Simulation summary

C10H13O11Pr in P-1, (100) surface, ending in H (out of CH2O2) over H (out of 3 H), 2 O, half a plane of O, 2 H (out of 3 H), H, CHO2 (out of CH2O2) and O, from the bulk band edges | r2SCAN+rVV10 (remark: 4f levels left out) | surface electron affinity: 3.52 eV
CrTiVS₄ in #8 | HSE06 | calculated least direct gap: 1.55 eV
MoBrCl₃ in #12 | rVV10 | shear modulus (Hill average): 10.13 GPa | Young's modulus (Hill average): 26.55 GPa | highest zone-centre vibration of the computed cell: 365.0 cm⁻¹ | energy of mixing from MoBr4 and MoCl4 in the C2/m structure: -1.560 meV/atom | Poisson's ratio (Hill average): 0.311
Y2Ge2O7 in P41212 | r²SCAN | energy of formation: -2.83 eV/atom
amorphous Ta76Ti14Ge10 oxide | r2SCAN+rVV10 (remark: a learned potential made the glass) | density: 7.021 g/cm³ | Young's modulus: 106.753 GPa | mean coordination of the cations: 5.586 | mean bond length: 1.948 Å | formation energy: -2.936 eV/atom
GaBiS₂ in #15 | HSE06 | calculated band gap: 0.00 eV
HgBe₅I₁₂ in #23 | r²SCAN | shear modulus: 3 GPa | Young's modulus: 7 GPa
Ba₂US₆ in #137, neutral barium vacancy, barium chemical potential at its upper limit | r2SCAN+rVV10 | unrelaxed formation energy: 5.81 eV | change of net moment: -2 μB